First-principles data

Calculations on monoclinic InGa2P2Sb (space group Cm) with r2SCAN+SOC yield a volume of the unit cell of 295.5 Å³ and a number of atoms in the cell of 12.

With PET-OMat-S (machine-learned potential), we obtain for CuY2SnS6 (space group P-6m2) a volume of the unit cell of 239.4 Å³ and a number of atoms in the cell of 10.

With DFT-r2SCAN, we obtain for ScMoO4 (space group I41/a) a volume of the unit cell of 262.1 Å³ and a number of atoms in the cell of 24.

Calculations on tetragonal Heusler Rh2FeSn with DFT-r2SCAN yield a volume of the unit cell of 119.6 Å³ and a number of atoms in the cell of 8.

Calculations on TiV3Mo2C3 (space group P3m1) with DFT-r2SCAN yield a volume of the unit cell (9 atoms) of 104.9 Å³ and a volume per atom of 11.66 Å³.

With RPBE, we obtain for RbBa2P5O15 (space group Pc) a volume of the unit cell of 777.9 Å³, a number of atoms in the cell of 46 and a volume per atom of 16.91 Å³.

Calculations on ScHfAu4Si2 (space group Amm2) with SevenNet-l3i5 (machine-learned potential) yield a volume of the unit cell of 285.0 Å³, a number of formula units Z of 2 and a volume per atom of 17.81 Å³.

Calculations on Y10Ga3Bi3 (space group P-62m) with DFT-r2SCAN yield a volume of the unit cell (16 atoms) of 445.3 Å³.

With DFT-r2SCAN, we obtain for hexagonal K6MgO4 (potassium magnesium oxide) (space group P63mc) a volume of the unit cell (22 atoms) of 406.3 Å³ and a volume per atom of 18.47 Å³.

With DFT-r2SCAN, we obtain for CaNiGa4 (space group Cmcm) a volume of the unit cell (24 atoms) of 411.4 Å³ and a volume per atom of 17.14 Å³.

Calculations on Ba2LaRuS3O3 (space group Fmm2) with DFT-PBEsol yield a volume of the unit cell (40 atoms) of 808.8 Å³.

Calculations on AlN (space group Fm-3m) with DFT-PBE yield a volume of the unit cell (Z = 4) of 67.81 Å³.

With vdW-DF-cx, we obtain for rhombohedral ScI3 (scandium iodide) (space group R-3) a volume of the unit cell (hexagonal axes) of 884.4 Å³ and a number of formula units Z of 6.

With DFT-PBEsol, we obtain for tetragonal Ag-Cu compound AgCu7 (space group P4/mmm) a volume of the unit cell (Z = 1) of 96.23 Å³ and a volume per atom of 12.03 Å³.

Calculations on cubic Mo-Rh compound Mo3Rh (space group Pm-3n) with DFT (LDA) yield a volume of the unit cell (8 atoms) of 117.3 Å³ and a volume per atom of 14.66 Å³.

With MACE-MPA-0 (machine-learned potential), we obtain for Hf3Zr2O10 (space group I4/mmm) a volume of the unit cell (30 atoms) of 333.2 Å³.

Calculations on Nb2MnSi6 (space group C222) with MACE-MPA-0 (machine-learned potential) yield a volume of the unit cell of 248.5 Å³, a number of formula units Z of 2 and a volume per atom of 13.81 Å³.

Calculations on monoclinic Ba2Ni5Si4 (barium nickel silicide) (space group C2/m) with DFT-r2SCAN yield a volume of the unit cell of 402.2 Å³ and a number of formula units Z of 2.

Calculations on trigonal SrSbAsO6 (space group P-31m) with DFT (LDA) yield a volume of the unit cell (18 atoms) of 237.4 Å³ and a volume per atom of 13.19 Å³.

Calculations on WP2 (space group Cmc21) with PET-MAD-S 1.6 (machine-learned potential) yield a volume of the unit cell (12 atoms) of 177.7 Å³ and a volume per atom of 14.81 Å³.

With DFT (LDA), we obtain for SiGe (space group P63mc) a volume of the unit cell of 251.0 Å³ and a number of atoms in the cell of 12.

Calculations on BaSrPt2As2 (space group P-3m1) with r2SCAN+rVV10 yield a volume of the unit cell of 146.7 Å³ and a number of formula units Z of 1.

Calculations on Li3Cu5S5 (space group P3m1) with DFT-r2SCAN yield a volume of the unit cell of 200.5 Å³, a number of formula units Z of 1 and a volume per atom of 15.42 Å³.

With DFT-HSE06, we obtain for orthorhombic PdPtGe2 (palladium platinum germanide) (space group Pmn21) a volume of the unit cell (8 atoms) of 129.2 Å³ and a volume per atom of 16.15 Å³.